First-principles data

orthorhombic RuLuB2 in Pnma, #62 was studied in r2SCAN, where its shear modulus equals 125 GPa, its Young modulus equals 312 GPa, its Poisson coefficient equals 0.25, its mass density equals 10.4 g/cc, its bulk modulus under hydrostatic loading equals 205 GPa and its elastic anisotropy index Aᵁ equals 0.20. rhombohedral VTa2C2 in R-3m, #166 was studied in r2SCAN, where its free-carrier plasma energy without interband screening equals 5.00 eV, its lowest unscreened intraband plasma energy over electric-field directions equals 4.72 eV, its lowest plasmon energy equals 8.85 eV, its solar absorptance at zero transmittance equals 43 %, its T_vis of a 10 nm film equals 20 % and its hyperbolic window width equals 0.00 eV. Ga3AlP2Sb2 in P3m1 (+1% uniaxial strain along [11-20]) was studied in PET-OMat-S (machine-learned potential), where its cell volume per atom equals 25.5 Å³/atom. Within r2SCAN, YTiGe4 in Amm2 is found to have a N(EF) of 0.30 per eV per atom. Within r2SCAN, trigonal ZrTlNaF6 in P-31c, #163 is found to have a conduction-band effective mass of 1.90 mₑ. Within HSE06, olivine Mn2GeS4 is found to have a calculated lowest direct bandgap of 2.20 eV. Within r2SCAN+rVV10, Pnma PtGe(001) on Fd-3m Ge(100) (remark: this method failed a lab check: work of separation) is found to have a work of separation of 1.71 J m⁻². Within r2SCAN, tetragonal In2LiNaSe4 in I-4, #82 is found to have a conduction-band effective mass of 0.25 mₑ. Within r2SCAN, Ti2RhGa in P4/mmm is found to have an elastic constant C11 of 170 GPa, an elastic constant C12 of 137 GPa, an elastic constant C13 of 149 GPa, an elastic constant C33 of 188 GPa, an elastic constant C44 of 84.3 GPa and an elastic constant C66 of 57.8 GPa. Within r2SCAN, rhombohedral Cu6As in R-3m, #166 is found to have a formation energy from the elements of 0.06 eV atom⁻¹. Within PBEsol, trigonal GaB5P6 in P3m1, #156 (under biaxial strain of -1.5% in the (10-10) plane) is found to have a cell volume per atom of 12.4 Å³/atom. tetragonal InAgBa2O4 in P4/mmm, #123 was studied in r2SCAN shifted to the HSE06 gap, where its long-wavelength refractive index equals 2.04, its optical dielectric constant equals 4.17, its real refractive index (589 nm) equals 2.12, its long-wavelength refractive-index anisotropy equals 0.081, its birefringence Δn at 589 nm equals 0.095 and its photon energy hν at the 1 per micron onset of direct absorption equals 3.61 eV.